First-principles data

YIn(BO<sub>3</sub>)<sub>2</sub> [R-3, #148] by r2SCANh, of the electrons alone, at long wavelengths -> birefringence 0.082, refr. index 1.782
LiCaBr3Cl2 [Pnma] by HSEsol, of the electrons alone, at long wavelengths -> birefringence 1.007, refr. index 2.016
LaMg<sub>3</sub>Sb<sub>3</sub> [P6<sub>3</sub>/mmc, #194] by HSEsol, of the electrons alone, at long wavelengths -> birefringence 0.088, refr. index 3.228
LaYO<sub>3</sub> [Ibca, #73] by HSE06, of the electrons alone, at long wavelengths -> birefringence 0.008, refr. index 1.904